Simulation summary

Ta3GaAl (Cmmm)
functional: r2SCAN+rVV10
conventional cell volume (Z = 4): 329.2 Å³
volume per atom: 16.46 Å³

orthorhombic Cu₂FeSnS₄ (Fmm2, No. 42)
functional: SevenNet-l3i5 (machine-learned potential)
volume of the conventional unit cell (Z = 4): 641.0 Å³

trigonal Ti₃SeO₅ (P31m, No. 157)
functional: rVV10
volume of the conventional unit cell (9 atoms): 136.5 Å³
volume per atom: 15.17 Å³

rhombohedral Al₄Si₂C₅ (R-3m, No. 166)
functional: r²SCAN
unit cell volume (hexagonal axes, 33 atoms): 364.3 Å³

cubic In₃NbS₄ (I-43m, No. 217)
functional: PET-OMAD-S (machine-learned potential)
volume of the unit cell: 413.2 Å³
number of atoms in the cell: 16
volume per atom: 25.82 Å³

cubic SrCaOsH₆ (F-43m, No. 216)
functional: PET-OMAD-S (machine-learned potential)
unit cell volume (36 atoms): 398.6 Å³

rhombohedral YVN₂ (R-3m, No. 166)
functional: optB88-vdW
volume of the conventional unit cell (hexagonal axes): 135.7 Å³
number of atoms in the cell: 12

tetragonal Sc₄Mg₅ (I4/mmm, No. 139)
functional: r²SCAN
conventional cell volume (18 atoms): 423.9 Å³

rhombohedral PtAu (R-3m, No. 166)
functional: EAM (force field)
volume of the conventional unit cell (hexagonal axes, 6 atoms): 95.73 Å³

monoclinic Pd₆Ni₂AgSn₃ (C2/m, No. 12)
functional: GGA-PBEsol
unit cell volume (Z = 2): 365.6 Å³

orthorhombic RbHPo (Amm2, No. 38)
functional: GGA-PBEsol
unit cell volume: 390.9 Å³
number of formula units Z: 4

CaCo2O4 (Pnma)
functional: r2SCAN+U
conventional cell volume: 261.5 Å³
number of atoms in the cell: 28